Crystal & Symmetry & Case & Theory & Mean width of the phonons, as a share of their frequency, at 300 K by the Boltzmann equation in a learned potential [%] \\
\hline
K3CuO2 & P41212 & temperature: 300 & Boltzmann equation in PET-MAD, on a structure that the potential relaxed and DFT didn't & 11.35 \\